* monoclinic MoO(P₂O₇) [C2/m, no. 12]: r²SCAN+rVV10 heat capacity at constant volume (50 K) 24 J/(mol K), heat capacity at constant volume (100 K) 68 J/(mol K), heat capacity at constant volume (200 K) 134 J/(mol K), heat capacity at constant volume (298 K) 175 J/(mol K), heat capacity at constant volume (600 K) 233 J/(mol K), heat capacity at constant volume (1000 K) 257 J/(mol K)
* rhombohedral Sn₃GeTe₄ [R3m, no. 160]: r²SCAN+rVV10 heat capacity at constant volume (50 K) 123.2 J/(mol K), heat capacity at constant volume (100 K) 174.4 J/(mol K), heat capacity at constant volume (200 K) 192.8 J/(mol K), heat capacity at constant volume (298 K) 196.0 J/(mol K), heat capacity at constant volume (600 K) 198.4 J/(mol K), heat capacity at constant volume (1000 K) 199.2 J/(mol K)
* triclinic Ba₁₅Sr₇GdCrAs₁₆ [P1, no. 1]: a learned potential, harmonic, on a structure that the potential relaxed and DFT didn't upper-to-lower edge frequency ratio of the lowest phonon band gap (machine-learning potential, 1 if no gap) 1, EZP (ML potential) 19.1 meV per atom, MLIP vibrational entropy S_vib at 298 K 1852 J/(mol K)
* orthorhombic TiCoAs(010) surface [Pnma, no. 62], 3.7 Å thick: PBEsol+DMFT Sommerfeld parameter γ 12.804 mJ/(mol K²)
* Co2Zn2Ni3 [R3m]: PBEsol+DMFT Sommerfeld parameter γ 88.41 mJ/(mol K²)
* triclinic BaSn₂VF₈ [P1̄, no. 2]: r²SCAN+U heat capacity at constant volume (50 K) 74 J/(mol K), heat capacity at constant volume (100 K) 157 J/(mol K), heat capacity at constant volume (200 K) 240 J/(mol K), heat capacity at constant volume (298 K) 269 J/(mol K), heat capacity at constant volume (600 K) 290 J/(mol K), heat capacity at constant volume (1000 K) 296 J/(mol K)
* rhombohedral Sr₃Pt₈Ge [R3m, no. 160]: r²SCAN energy above hull (E_hull) 88 meV per atom, cohesive energy per atom 5.31 eV per atom, N(EF) 0.56 per eV per atom, unrenormalised electronic heat capacity coefficient 15.8 mJ/(mol K²), ρ_calc 13.3 g/cm^3, SOC-corrected formation energy -0.716 eV per atom
* orthorhombic Zr₂Rh₂Ga [Immm, no. 71]: r²SCAN energy above hull (E_hull) 73 meV per atom, cohesive energy per atom 5.84 eV per atom, N(EF) 0.77 per eV per atom, unrenormalised electronic heat capacity coefficient 9.05 mJ/(mol K²), ρ_calc 8.58 g/cm^3
* W5AuBi [P3m1]: PET-MAD, harmonic, at constant volume, on a structure that the potential relaxed and DFT didn't harmonic heat capacity at 298 K by a learned potential 168.7 J/(mol K)
* hexagonal Ti₅Si₃O [P6₃/mcm, no. 193]: r²SCAN energy above hull (E_hull) 0.0 meV per atom, cohesive energy per atom 5.79 eV per atom, N(EF) 0.53 per eV per atom, unrenormalised electronic heat capacity coefficient 11.16 mJ/(mol K²), ρ_calc 4.64 g/cm^3
* tetragonal RuCu₄Au₄ [I4/mmm, no. 139]: PBEsol+DMFT Sommerfeld parameter γ 24.867 mJ/(mol K²)
* Ti4PdCu [Cmmm]: PBEsol+DMFT at 600 K with a fixed double counting magnetic-ion character at the poorer band edge in DMFT, set to 0 if gapless or if a wide band determines the gap 0.00 %, electronic heat capacity coefficient by DMFT 8.64 mJ/(mol K²)
* tetragonal MgAg₆Sb [P4/mmm, no. 123]: r²SCAN energy above hull (E_hull) 85 meV per atom, cohesive energy per atom 2.71 eV per atom, N(EF) 0.32 per eV per atom, unrenormalised electronic heat capacity coefficient 6.00 mJ/(mol K²), ρ_calc 8.93 g/cm^3, SOC-corrected formation energy -0.022 eV per atom
* orthorhombic LaMg₇Al₅ [Imm2, no. 44]: r²SCAN energy above hull (E_hull) 26 meV per atom, cohesive energy per atom 2.73 eV per atom, N(EF) 0.40 per eV per atom, unrenormalised electronic heat capacity coefficient 12.2 mJ/(mol K²), ρ_calc 2.71 g/cm^3
* monoclinic CoPdNi(100) surface [C2/m, no. 12], 10.6 Å thick: PBEsol+DMFT Sommerfeld parameter γ 117.90 mJ/(mol K²)
* monoclinic La₁₂Rh₂Ir₅ [C2/m, no. 12]: r²SCAN energy above hull (E_hull) 67 meV per atom, cohesive energy per atom 5.57 eV per atom, N(EF) 0.78 per eV per atom, unrenormalised electronic heat capacity coefficient 35.0 mJ/(mol K²), ρ_calc 8.09 g/cm^3, SOC-corrected formation energy -0.622 eV per atom